First-principles data

At the r2SCAN level, tetragonal Ca2MgNi4Sb3 (P-4m2) shows a ρλ product along the least favorable axis of 19.4 ×10⁻¹⁶ Ω m².
According to r2SCAN, orthorhombic dicobalt silicide has a ρλ product along the least favorable axis of 24.0 ×10⁻¹⁶ Ω m² and a current spin polarization of 28 %.
According to r2SCAN, hexagonal C2CuGaTa4 (P-6m2) has a ρλ product along the least favorable axis of 32.7 ×10⁻¹⁶ Ω m².
At the r2SCAN level, SrNiIn6 (P4/mmm) shows a ρλ product along the least favorable axis of 24.7 ×10⁻¹⁶ Ω m².
According to r2SCAN, tetragonal CoLaSc2 (P4/mmm) has a ρλ product along the least favorable axis of 32.9 ×10⁻¹⁶ Ω m² and a current spin polarization of 21 %.
According to r2SCAN, rhombohedral B2La3Ni7 (R-3m) has a ρλ product along the least favorable axis of 16.6 ×10⁻¹⁶ Ω m².
At the r2SCAN+U level, Ra4AcMn3O12 (R-3m) shows a ρλ product along the least favorable axis of 150 ×10⁻¹⁶ Ω m² and a current spin polarization of 97 %.
According to r2SCAN, orthorhombic Al3Ir2NiTiZr2 (Amm2) has a ρλ product along the least favorable axis of 115 ×10⁻¹⁶ Ω m².
At the r2SCAN level, trigonal Pd3Sc2Sn (P-3m1) shows a ρλ product along the least favorable axis of 20.6 ×10⁻¹⁶ Ω m².
According to r2SCAN, tetragonal BaMgPd (P4/nmm) has a ρλ product along the least favorable axis of 50.6 ×10⁻¹⁶ Ω m².
At the r2SCAN level, orthorhombic PtRhRu (Imm2) shows a ρλ product along the least favorable axis of 6.08 ×10⁻¹⁶ Ω m².
At the r2SCAN level, monoclinic Al3CuHf2 (Cm) shows a ρλ product along the least favorable axis of 30.9 ×10⁻¹⁶ Ω m².